First-principles data

## Ni6Zn5Sn (Cmmm, No. 65)
r2SCAN meta-GGA results
interband imaginary permittivity ε″ at 0.5 eV: 42
interband imaginary permittivity ε″ at 0.75 eV: 29
interband imaginary permittivity ε″ at 1 eV: 20
interband imaginary permittivity ε″ at 1.25 eV: 17
interband imaginary permittivity ε″ at 1.5 eV: 18
interband imaginary permittivity ε″ at 2 eV: 12

## Se2S (C2)
HSE06 hybrid DFT results
computed E_g (direct): 2.25 eV
computed E_g (with SOC): 2.02 eV